Computed values

| formula | symmetry | system | theory | remark | result |
|---|---|---|---|---|---|
| Ba2LaFe3O9 | P-3m1 | (10-11) surface, ending in half a plane of FeO2 over Ba | r2SCAN meta-GGA | - | work function φ 3.93 eV |
| monoclinic BeMn4Se2Te3 | Cm | - | r2SCAN meta-GGA | not the ground state; without LO-TO splitting | highest-frequency Γ mode without LO–TO splitting 452 1/cm |
| Ag5Zn | R32 | - | r2SCAN meta-GGA | - | PDOS(EF) of silver 4d orbitals per eV per atom of Ag 0.038; PDOS(EF) of zinc 3d orbitals per eV per atom of Zn 0.004 |
| Ba2GeTe | Cmcm | - | r²SCAN+rVV10 | - | ratio of the two largest principal plasma energies (smaller/larger) 0.72; integrated solar absorptance A_sol of an optically flat surface 71 %; light transmittance τv of a layer of thickness 200 nm under daylight illumination 1 %; Q_LSP (−ε′/ε″) at 555 nm 0.00; optical reflectivity at a wavelength of 555 nm 30 %; 555 nm reflectivity contrast between light polarizations 11 points |
| rhombohedral Zr2FeZn3 | R-3m | - | r2SCAN meta-GGA | - | closest Zn–Zn contact distance 2.57 angstrom; nearest-neighbour Fe–Zn distance 2.60 angstrom; nearest-neighbour Zr–Fe distance 3.02 angstrom |
| hexagonal La2Ir2Te | P63/mmc | Mössbauer hyperfine parameters of 193Ir | r²SCAN+rVV10 | - | δ(Ir) relative to metallic Ir 2.25 mm/s |
| tetragonal NaZnAsO4 (sodium zinc arsenate) | I-4 | - | r2SCAN meta-GGA | - | CBM effective mass 0.43 m0 |
| orthorhombic Sr3Ga11 | Immm | - | r2SCAN meta-GGA | - | Ga 4s orbital occupancy per atom 1.2; EF-referenced center of mass of the occupied Ga 4s partial DOS -6.10 eV; Ga 4p orbital occupancy per atom 2.2; EF-referenced center of mass of the occupied Ga 4p partial DOS -3.19 eV |
| SrSb2F12 | P-1 | holes | HSE06 + SOC | The holes are so heavy that they may hop rather than move in bands, which the calculation assumes | absolute Seebeck coefficient S(T = 300 K) at doping level N = 1e+18 cm⁻³ 782 μV/K; absolute Seebeck coefficient S(T = 300 K) at doping level N = 1e+19 cm⁻³ 583 μV/K; absolute Seebeck coefficient S(T = 300 K) at doping level N = 1e+20 cm⁻³ 386 μV/K; absolute Seebeck coefficient S(T = 300 K) at doping level N = 1e+21 cm⁻³ 192 μV/K |
| cubic Zn4P6N12S | I-43m | - | r2SCAN meta-GGA | signs depend on the cell's orientation | d14 coefficient for second-harmonic generation 3.02 pm/V |
| tetragonal LaCoNiP2 | I-4m2 | - | PET-OMat-S (machine-learned potential) | - | wavenumber of the lowest-lying optical phonon at the Brillouin zone centre (negative if imaginary) 111.1 1/cm |
| triclinic MgAg6Ga | P-1 | - | r2SCAN meta-GGA | - | ħω_p 6.49 eV; square root of the mean-square Fermi velocity 9.54 ×10⁵ m/s; electrical resistivity times electron MFP 11.9 ×10⁻¹⁶ Ω m²; ωp,min 6.31 eV; maximum plasma frequency 6.65 eV; product of bulk resistivity and mean free path (ρ0λ) along the optimal axis 11.3 ×10⁻¹⁶ Ω m² |
| triclinic Na4WSe4S | P-1 | - | r2SCAN meta-GGA | - | calculated bandgap energy 1.01 eV |
| magnetite (Fe3O4) | Fd-3m | (311) surface, ending in 3 O (out of 4 O) over Fe and, on the other side, ending in O (out of 4 O) over Fe, 4 O and Fe | r2SCAN meta-GGA | - | average surface energy of the two slab faces 1.21 J m-2; mean surface stress (fxx + fyy)/2 (tension positive) -0.6 N/m |
| rhombohedral AgZn6Ga12 | R-3 | - | r2SCAN meta-GGA | - | PDOS(EF) of silver 4d orbitals per eV per atom of Ag 0.055; PDOS(EF) of zinc 3d orbitals per eV per atom of Zn 0.012; PDOS(EF) of gallium 4s orbitals per eV per atom of Ga 0.080; PDOS(EF) of gallium 4p orbitals per eV per atom of Ga 0.28 |
| Fm-3m Co2FeAl(110) on Pm-3m FeCo(110) | - | - | r²SCAN+rVV10 | - | ideal work of separation (W_sep) 5.35 J m-2; shortest interatomic distance across the interface 2.43 angstrom; ΔΦ (Co2FeAl relative to FeCo) -0.17 eV |
| In2Si2O7 | Fd-3m | Hg substituting for In, 1 in 8 | PBEsol+D3(BJ) | doubtful: it includes the strain energy of another functional's geometry | energy of substitution 4.13 eV |
| MgSO4 | Cmcm | O vacancy, site 8g at 0.23 0.46 0.25 | r²SCAN with HSE06 band edges | further charges may be stable | E_ZPL (electron capture, initial charge +1) 5.92 eV; lattice relaxation energy for electron capture by the +1 charge state 1.95 eV; average phonon energy for electron capture in charge state +1 93 meV; lower bound on the electron–phonon coupling strength (Huang–Rhys S) for electron capture at defect charge +1 20.9; classical nonradiative multiphonon (NMP) barrier for electron capture in charge state +1 2.03 eV; PL band maximum ħω_max for radiative capture of a CBM electron in charge state +1 3.97 eV |
| orthorhombic SnGeS2 | Pmn21 | - | r²SCAN+rVV10 | - | CBM effective mass 0.40 m0 |
| rhombohedral Ba3Sr3In2Ir2O12 | R32 | (11-20) slab | r2SCAN meta-GGA | - | γ_surf 0.88 J m-2 |
| KMo6N9 | P-62m | (0001) surface | r2SCAN meta-GGA | - | γ_surf 0.41 J m-2 |
| orthorhombic La2Ni5Si4 | Fmmm | - | r2SCAN meta-GGA | - | Vzz at the La nucleus 14.3 ×10²¹ V/m²; electric field gradient asymmetry η at the lanthanum nucleus 0.20; La quadrupolar coupling constant CQ (absolute value) 71.0 MHz; highest nuclear quadrupole resonance frequency of lanthanum 15.2 MHz; Vzz at the Si nucleus 3.17 ×10²¹ V/m²; electric field gradient asymmetry η at the silicon nucleus 0.67 |
| TiCuNi3Al | Amm2 | - | r2SCAN meta-GGA | - | mean atomic volume 12.0 Å^3/atom |
| trigonal Hf2SnPtS8 | P3m1 | - | r²SCAN+rVV10 | without LO-TO splitting | highest-frequency Γ mode without LO–TO splitting 367 1/cm |